Simulation summary

MACE-MPA-0+D3(BJ) (machine-learned potential) predicts that CBrAs (space group R3m, rhombohedral) (remark: without LO-TO splitting) has a highest phonon wavenumber at q = 0 (without LO–TO splitting) of 1159 cm^-1.
r2SCAN+rVV10 predicts that MnSn5Se6 (space group C2/m) has an elastic stiffness C11 of 88.2 GPa, an elastic stiffness C12 of 27.3 GPa, an elastic stiffness C13 of 37.8 GPa, an elastic stiffness C22 of 87.1 GPa, an elastic stiffness C23 of 43.1 GPa and an elastic stiffness C33 of 74.9 GPa.